First-principles data

lithium amidotrihydroborate (Pbca, #61) | r2SCAN+rVV10 | overall nucleus-to-nucleus thickness of the 2D sheet 6.08 Å | bulk interlayer spacing 6.69 Å | shortest interlayer contact 2.20 Å
Pr2Fe2O3Se2 (I4/mmm) | r²SCAN | ΔE to next VB (same spin) 0.17 eV
Ni7GaP2 (I4/mmm, #139) | r²SCAN | real permittivity ε′ at 633 nm -7.2 | dielectric loss factor ε″ at 633 nm wavelength 19
Hf3NiPd2GaAl2 (Amm2, #38) | r²SCAN | Fermi-level DOS projected onto Hf 5d orbitals (per eV per Hf atom) 0.37 | Fermi-level DOS projected onto Ni 3d orbitals (per eV per Ni atom) 0.20 | Fermi-level DOS projected onto Pd 4d orbitals (per eV per Pd atom) 0.11 | Fermi-level DOS projected onto Ga 4s orbitals (per eV per Ga atom) 0.016 | Fermi-level DOS projected onto Ga 4p orbitals (per eV per Ga atom) 0.11 | Fermi-level DOS projected onto Al 3p orbitals (per eV per Al atom) 0.11